{"formula": "IrLa2O6", "sg": "P21/c", "xc": "DFT (PBEsol)", "largest site-resolved magnetic moment [μ_B]": 0.97, "Js [T]": 0.00, "energy of the lowest non-ferromagnetic order relative to the ferromagnetic state [meV per magnetic atom]": -57}
{"formula": "PbRb2Br3Cl", "sg": "Immm", "xc": "r2SCAN+rVV10", "⟨V_Bader⟩(Rb) [Å3]": 32.3, "⟨V_Bader⟩(Pb) [Å3]": 23.0, "⟨V_Bader⟩(Br) [Å3]": 46.8, "⟨V_Bader⟩(Cl) [Å3]": 35.1}
{"formula": "In2CuAgS4", "sg": "I-42m", "case": "free holes", "xc": "r2SCAN with spin–orbit coupling", "remark": "The undoped crystal's own electrons and holes change the coefficient by 10 μV/K or more up to 10¹⁹ per cm³ at 600 K and up to 10²⁰ at 900 K, and the second set's often at heavier doping and lower temperature too. Those values, of which some even have their sign reversed, hang on the gap, and on giving electrons and holes the same relaxation time. r2SCAN usually makes a gap too narrow. HSE06 gives these bands a gap of 1.09 eV", "peak thermoelectric power factor per relaxation time at 300 K for a thermopower magnitude of 100 μV/K or more [×10¹⁰ W/(m K² s)]": 12}
{"formula": "IrNiTiMg", "sg": "F-43m", "xc": "r2SCAN meta-GGA", "incompressibility [GPa]": 168}
{"formula": "Pt2NiCr", "sg": "I4/mmm", "xc": "r2SCAN meta-GGA", "ρλ product along the least favorable axis [×10⁻¹⁶ Ω m²]": 10.9}
{"formula": "TmRbP4O12", "sg": "P21/c", "xc": "r2SCAN meta-GGA", "hole band mass in a direction inclined at 3° to [100] [m_e]": 20, "m*h,b [m_e]": 35}
{"formula": "AlCu2Pd", "sg": "F-43m", "xc": "BEEF-vdW", "V/N [Å³/atom]": 13.6}
{"formula": "HfTe", "sg": "P4/nmm", "case": "+1.2% biaxial strain in the (001) plane", "xc": "r2SCAN+D3(BJ)", "strain perpendicular to the (001) plane [%]": -1.149}
{"formula": "CoLuSi", "sg": "Pnma", "xc": "r2SCAN meta-GGA", "remark": "The state that began with all its spins parallel has moments of quite other sizes, and lies 19 meV per spin above this order in r2SCAN, which is far less than in the model. So its spins don't follow the model, and none of these values can be relied on", "MFA critical temperature Tc [K]": 214, "Curie–Weiss θ [K]": -166, "bandwidth of the spin-wave dispersion [meV]": 356, "maximum magnon velocity [km s⁻¹]": 75}
{"formula": "AgCu3Ca2Ge4", "sg": "P-4m2", "xc": "r2SCAN meta-GGA", "partial DOS of Ca 3d states at EF per eV and Ca atom": 0.26, "partial DOS of Cu 3d states at EF per eV and Cu atom": 0.13, "partial DOS of Ag 4d states at EF per eV and Ag atom": 0.11, "partial DOS of Ge 4s states at EF per eV and Ge atom": 0.055, "partial DOS of Ge 4p states at EF per eV and Ge atom": 0.49}
{"formula": "Al2MnCa2Si3O13", "sg": "P21/m", "xc": "r2SCAN+U", "site-projected magnetic moment of Mn [μ_B]": 2.59}
{"formula": "C12H13NO4S", "sg": "P-1", "xc": "r2SCAN+rVV10", "per-atom electron population of the occupied N(2p) states": 3.8, "occupied N 2p band centre relative to the VBM [eV]": -5.70, "per-atom electron population of the occupied S(3p) states": 1.6, "occupied S 3p band centre relative to the VBM [eV]": -7.20}